Computed values

YTe3 (space group Cmcm, no. 63) by r2SCAN meta-GGA → volume of the unit cell (16 atoms) 494.7 Å³
B2NP (space group P-4m2, no. 115) by PET-MAD-S 1.6 (machine-learned potential) → cell volume (Z = 1) 35.17 Å³
YIn2Ga2Sb5 (space group Immm, no. 71) by DFT (PBEsol) → volume of the unit cell 527.6 Å³, number of atoms in the cell 20
Li2PdTe (space group Fm-3m) by r²SCAN+rVV10 → unit cell volume (Z = 4) 259.2 Å³
GeO2 (space group R32, no. 155) by r2SCAN meta-GGA → conventional cell volume (hexagonal axes) 1197 Å³, number of atoms in the cell 54, volume per atom 22.16 Å³
BeO2 (space group Pa-3, no. 205) by HSE06 hybrid DFT → cell volume V (Z = 4) 77.49 Å³
NdPdP (space group P63/mmc) by r2SCAN meta-GGA → unit cell volume (Z = 2) 121.2 Å³
AuGaCl4 (space group C2/m, no. 12) by PBE+D3(BJ) → unit cell volume 283.2 Å³, number of formula units Z 2
Ca2SnGe (space group Amm2, no. 38) by r2SCAN meta-GGA → unit cell volume 220.7 Å³, number of atoms in the cell 8
LaCu4Ag (space group F-43m) by r2SCAN meta-GGA → cell volume (24 atoms) 382.1 Å³
La2Ag3Si (space group Pmm2, no. 25) by DFT (PBEsol) → conventional cell volume 138.1 Å³, number of atoms in the cell 6
AlB2-type YB2 (space group P6/mmm) by DFT (PBE) → unit-cell volume (3 atoms) 36.38 Å³
Ag (space group Im-3m) by rSCAN → unit cell volume 34.73 Å³, number of atoms in the cell 2
CsCaCu3F12 (space group R-3m, no. 166) by r2SCAN meta-GGA → unit cell volume (hexagonal axes) 1691 Å³, number of formula units Z 6
La27Ir17Au (space group P1, no. 1) by r2SCAN meta-GGA → unit cell volume 1211 Å³, number of atoms in the cell 45
O3-NaVS2 (space group R-3m, no. 166) by DFT (PBEsol) (remark: not the ground state) → conventional cell volume (hexagonal axes, 12 atoms) 209.6 Å³